Q: What does r2SCAN give for the Sr-Pt-Zn-Al compound SrPtZn2Al (Imm2)?
A: The energy above the convex hull is 71 meV per atom, the cohesive energy per atom is 3.40 eV atom⁻¹, the N(E_F) is 0.45 per eV per atom, the bare Sommerfeld coefficient is 5.30 mJ/(mol K²), the D_calc is 7.27 g/cm³ and the ΔE_f with SOC is -0.583 eV atom⁻¹.

Q: What does PBEsol+DMFT give for BaSrRu2O6 (P63/mmc)?
A: The electronic specific heat coefficient C_el/T is 37.58 mJ/(mol K²).

Task: estimate the r2SCAN result for Y3IrGa5 (P-62m).
Answer: energy above the convex hull 0.0 meV per atom, cohesive energy per atom 4.58 eV atom⁻¹, N(E_F) 0.29 per eV per atom, bare Sommerfeld coefficient 6.12 mJ/(mol K²), D_calc 7.57 g/cm³ and ΔE_f with SOC -0.835 eV atom⁻¹

Task: estimate the r2SCAN result for the Sc-Zn-Ga compound Sc3ZnGa (Cmcm).
Answer: energy above the convex hull 48 meV per atom, cohesive energy per atom 3.72 eV atom⁻¹, N(E_F) 0.58 per eV per atom, bare Sommerfeld coefficient 6.85 mJ/(mol K²) and D_calc 4.52 g/cm³

Q: What does PBEsol+DMFT give for the Sr-Ca-Ni-Zn compound SrCaNi2Zn (Imm2) (fixed SrCaPd2Zn cell)?
A: The electronic specific heat coefficient C_el/T is 7.685 mJ/(mol K²).

Q: What does r2SCAN give for the yttrium neptunium oxide Y3Np2O10 (C2/m)?
A: The energy above the convex hull is 7 meV per atom, the cohesive energy per atom is 6.88 eV atom⁻¹, the N(E_F) is 0.17 per eV per atom, the bare Sommerfeld coefficient is 6.1 mJ/(mol K²), the D_calc is 7.94 g/cm³ and the ΔE_f with SOC is -3.605 eV atom⁻¹.

Task: estimate the PBEsol+DMFT result for YRuPt (Imma).
Answer: electronic specific heat coefficient C_el/T 6.198 mJ/(mol K²)

Task: estimate the r2SCAN result for the copper zinc fluoride Cu3ZnF8 (P1).
Answer: S_vib at 50 K 35 J/(mol K), S_vib at 100 K 103 J/(mol K), S_vib at 200 K 228 J/(mol K), S_vib at 298 K 323 J/(mol K), S_vib at 600 K 515 J/(mol K) and S_vib at 1000 K 664 J/(mol K)

Q: What does PBEsol+DMFT give for the strontium manganese cobalt phosphide SrMnCoP2 (I-4m2) (fixed SrMnIrP2 cell)?
A: The electronic specific heat coefficient C_el/T is 8.090 mJ/(mol K²).

Task: estimate the r²SCAN+rVV10 result for a-Mg14.29Al28.57O57.14 (remark: a learned potential made the glass).
Answer: S_vib(300 K) 1.70 k_B per atom and vibrational zero-point energy 86.3 meV per atom

Task: estimate the PBEsol+DMFT result for CoInSi (P21/m).
Answer: electronic specific heat coefficient C_el/T 4.872 mJ/(mol K²)

Task: estimate the r2SCAN result for the manganese indium nitride Mn7InN2 (P4/mmm).
Answer: energy above the convex hull 1 meV per atom, cohesive energy per atom 3.78 eV atom⁻¹, N(E_F) 0.53 per eV per atom, bare Sommerfeld coefficient 12.5 mJ/(mol K²) and D_calc 6.72 g/cm³

Q: What does PBEsol+DMFT give for the Sr-Ca-Rh-Mg compound SrCa3Rh6Mg2 (R3m)?
A: The electronic specific heat coefficient C_el/T is 17.09 mJ/(mol K²).

Task: estimate the PBEsol+DMFT result for α-Sr2VO4 ((100) in-plane biaxial strain of +0.8%).
Answer: electronic specific heat coefficient C_el/T 33.852 mJ/(mol K²)

Q: What does r²SCAN+U give for YNi2SbO6 (R3)?
A: The C_V,m at 50 K is 22 J/(mol K), the C_V,m at 100 K is 72 J/(mol K), the C_V,m at 200 K is 151 J/(mol K), the C_V,m at 298 K is 192 J/(mol K), the C_V,m at 600 K is 232 J/(mol K) and the C_V,m at 1000 K is 243 J/(mol K).

Q: What does r2SCAN give for the Ca-Y-Ni-Al compound CaYNi2Al4 (Amm2)?
A: The energy above the convex hull is 9 meV per atom, the cohesive energy per atom is 4.32 eV atom⁻¹, the N(E_F) is 0.50 per eV per atom, the bare Sommerfeld coefficient is 9.36 mJ/(mol K²) and the D_calc is 4.07 g/cm³.